DFT results

compound	symmetry	functional	result
GaNb2N	P63/mmc, hexagonal	r²SCAN	magnetic moment per atom 0.00 μB/atom
AuCs2BrCl6	C2/m, monoclinic	r2SCAN+rVV10	shear modulus of elasticity 4 GPa; Young's modulus E 11 GPa
Bi2Ir2Cs	I4/mmm, tetragonal	r²SCAN	formation energy from the elements -0.09 eV/atom
Cu2ThSi2	I4/mmm, tetragonal	r2SCAN+rVV10	formation energy from the elements -0.61 eV/atom